Simulation summary

Q: What does r²SCAN give for TbNiGa2 in Cmcm, #63 (remark: without LO-TO splitting)?
A: The highest-frequency Γ mode without LO–TO splitting is 233 cm⁻¹.

Task: estimate the MEAM (force field) result for B20 PdAl (+1.5% shear deformation between [110] and [001]).
Answer: lowest optical-branch frequency at the BZ center (negative for an imaginary mode) 92.40 cm⁻¹

Q: What does r2SCAN+rVV10 give for RbLiSeCl6 in P312, #149?
A: The E(VB) − E(VB−1) is 0.24 eV.

Task: estimate the r2SCAN+rVV10 result for C22H24N4O10 in P-1.
Answer: m_e* at 16° from [1−10] 0.74 m_e and m_e* at 13° from [110] 3.9 m_e

Task: estimate the r²SCAN result for NaCa3RuO6 in R-3c, #167 (T = 300 K).
Answer: median mean free path of heat-carrying phonons 23 nm, median group velocity of heat-carrying phonons 3.6 km/s and median lifetime of heat-carrying phonons 4.9 ps

Q: What does r2SCAN shifted to the HSE06 gap give for LaAgZnF6 in P42nm, #102?
A: The lowest photon energy with direct absorption coefficient α_dir ≥ 1 μm⁻¹ is 5.71 eV, the calculated absorption onset energy minus bandgap is 1.06 eV, the lowest photon energy with direct absorption coefficient α_dir ≥ 10 μm⁻¹ is 7.56 eV, the α_dir(589 nm) is 0.00 per μm and the ideal PCE at 0.5 μm absorber thickness (direct transitions only) is 0.0 %.

Task: estimate the GGA-PBEsol result for V3B2 in P4/mbm, #127.
Answer: elastic shear modulus 213 GPa and E-modulus 508 GPa

Task: estimate the HSE result for the (001) face of AgHg2AlTe4 in I-42m, #121 (top layer half a layer of Hg, then 2 Te, from the bulk band edges).
Answer: surface ionization potential 5.28 eV

Q: What does r2SCAN+rVV10 give for LiTlZrBr6 in P-31c?
A: The maximum zirconium nuclear quadrupole resonance (NQR) frequency is 0.903 MHz, the main component V_zz of the EFG tensor at Br is 13.7 ×10²¹ V/m², the EFG asymmetry parameter η at the Br site is 0.31, the abs(C_Q) for Br is 102 MHz and the maximum bromine nuclear quadrupole resonance (NQR) frequency is 52.0 MHz.

Task: estimate the r2SCAN+SOC result for the (10-10) face of Ba2MgF6 in P-3m1, #164 (19.9-Å-thick slab).
Answer: surface ionization potential 6.19 eV

Q: What does r2SCAN+rVV10 give for HgIBr3 in C2/m, #12?
A: The wavelength at the reflectance minimum is 670 nm and the reflectance at the dip is 13 %.

Task: estimate the r²SCAN result for U2Mn2C3 in C2/m, #12.
Answer: absorptive part of the interband relative permittivity at 3 eV 14 and absorptive part of the interband relative permittivity at 5 eV 12